Calculated properties

Q: What does r²SCAN give for Hf6ZnAg5 in Cmm2?
A: The min. optical phonon freq. at Γ (imag. as negative) is 54.28 cm⁻¹.

Task: estimate the r²SCAN+rVV10 shifted to the HSE06 gap result for CH2O2·HF in Pnma.
Answer: long-wavelength limit of the optical refractive index n_∞ 1.47, high-frequency dielectric constant 2.17, real refractive index (589 nm) 1.48, long-wavelength refractive-index anisotropy 0.213, birefringence at a wavelength of 589 nm 0.221 and reciprocal dispersive power 74

Task: estimate the r²SCAN+rVV10 result for Ba2Sb2Se5 in P2_1.
Answer: mean Bader basin volume V_Bader of Ba 28.3 Å³, mean Bader basin volume V_Bader of Sb 24.5 Å³ and mean Bader basin volume V_Bader of Se 35.3 Å³

Q: What does r²SCAN give for Sc6CoTe2 in P-62m?
A: The density of states at the Fermi level with spin-orbit coupling is 0.69 per eV per atom.

Q: What does HSE give for TiV2Si6 in C222?
A: The computed energy gap is 0.0 eV.

Q: What does r²SCAN+rVV10 give for CaSn2Bi2 in R-3m?
A: The band center ε_6p − E_F of occupied Bi states is -2.80 eV.

Task: estimate the PET-OMat-S (machine-learned potential) result for V6Mo3Ti2Cr in Immm.
Answer: transverse sound velocity v_t of the polycrystalline aggregate 1.778 km/s and Debye temperature derived from elastic moduli 247.9 K

Q: What does r²SCAN+rVV10 give for Ti3Se4(10-10)/Ru(10-11), lattice match 2?
A: The interface separation energy is 2.49 J/m², the shortest interfacial contact distance is 2.35 Å and the work function difference (Ti3Se4 minus Ru) is -1.42 eV.

Q: What does r²SCAN+D3(BJ) give for a two-dimensional crystal of ordered HfS1.5Se0.5 in P2_1/m (1 monolayer)?
A: The energy of cleavage is 0.3 J/m².

Q: What does HSE give for an As-for-Zn substitution (AsZn) in wurtzite ZnO?
A: The charge-state transition level (3+/1+) referenced to the VBM is 1.76 eV and the charge-state transition level (3+/1+) under the CBM is 0.77 eV.

Q: What does r²SCAN give for AlGeO3 in P-31m (at 300 K)?
A: The a-axis lattice thermal conductivity is 50 W m⁻¹ K⁻¹, the lattice contribution to the b-axis thermal conductivity is 50 W m⁻¹ K⁻¹ and the LTC along the c-axis is 33 W m⁻¹ K⁻¹.

Task: estimate the r²SCAN with HSE06 band edges result for Sr2GeO4 in Pna2_1.
Answer: p-type Fermi-level pinning energy relative to the valence band maximum 1.35 eV

Q: What does r²SCAN give for MgThN2 in Pnma?
A: The nearest-neighbour Mg–N distance is 2.16 Å and the nearest-neighbour Th–N distance is 2.49 Å.

Task: estimate the DD-RSH-CAM with spin-orbit coupling result for ordered Sn0.25Ge0.5Si0.25 in I-42d.
Answer: computed energy gap 0.8 eV

Task: estimate the r²SCAN result for CePt2GaSi in P4/nmm.
Answer: product of resistivity and electron mean free path along the least favourable axis 34.7 ×10⁻¹⁶ Ω m²

Task: estimate the r²SCAN result for Zn2SiO4 in Pc.
Answer: G-modulus 35 GPa and Young's modulus 92 GPa

Q: What does r²SCAN give for a (0001) slab of NiRhF6 in R-3 (Ni-terminated, with 3 F beneath, from the bulk band edges)?
A: The surface ionization potential is 8.6 eV.

Q: What does r²SCAN give for Ta2VB4 in Immm?
A: The mean net atomic charge of Ta from Bader analysis is 1.13 e, the mean net atomic charge of V from Bader analysis is 1.30 e and the mean net atomic charge of B from Bader analysis is -0.89 e.

Q: What does r²SCAN give for the (100) surface of Fe2Ir in C2/m (12.5 Å film)?
A: The density of electronic states g(E) within roughly 0.2 eV on either side of the Fermi level is 0.707 states/eV per atom, the spin polarisation of the electronic states near the Fermi level is -31.51 % and the maximum local spin moment is 3.192 μ_B.

Task: estimate the r²SCAN with HSE06 band edges result for an interstitial H atom (H(i)) in CaGeO3 in I4_1/a.
Answer: charge-state transition level (1+/1-) referenced to the VBM 4.24 eV and charge-state transition level (1+/1-) under the CBM 0.34 eV

Q: What does r²SCAN give for HfPtSn in F-43m (remark: signs depend on the cell's orientation)?
A: The ionic contribution to the Pockels coefficient r41 is -0.76 pm/V.

Q: What does r²SCAN give for AuGeAs2 in C2/m?
A: The volume is 20 A^3/atom.

Task: estimate the r²SCAN result for Ce3Sn in Pm-3m.
Answer: plasma frequency 2.62 eV, rms Fermi velocity ⟨v_F²⟩^(1/2) 2.32 ×10⁵ m/s, resistivity–mean free path product (ρλ) 21.7 ×10⁻¹⁶ Ω m² and transport spin polarisation -73 %

Q: What does r²SCAN+U+rVV10 give for CrTiF8 in P-1 (remark: the magnetic order is undecided)?
A: The magnetization M is 0.2 μB per atom.